Simulation summary

Crystal & Method & Remark & Result \\
\hline
a-(In$_{0.64}$Ga$_{0.36}$)$_{2}$O$_{3}$ & r2SCAN+rVV10 & a learned potential made the glass; this method failed its lab check; its conductivities tend to be low & Allen–Feldman thermal conductivity κ$_{AF}$ at T = 100 K 0.454 W/m-K; Allen–Feldman thermal conductivity κ$_{AF}$ at T = 150 K 0.596 W/m-K; Allen–Feldman thermal conductivity κ$_{AF}$ at T = 200 K 0.693 W/m-K; Allen–Feldman thermal conductivity κ$_{AF}$ at T = 250 K 0.760 W/m-K; Allen–Feldman thermal conductivity κ$_{AF}$ at T = 400 K 0.862 W/m-K; Allen–Feldman thermal conductivity κ$_{AF}$ at T = 500 K 0.892 W/m-K \\
a-SiPMgO$_{x}$ (Si:P:Mg = 71:15:14) & r2SCAN+rVV10 & a learned potential made the glass; this method failed its lab check; its conductivities tend to be low & Allen–Feldman thermal conductivity κ$_{AF}$ at T = 600 K 1.10 W/m-K \\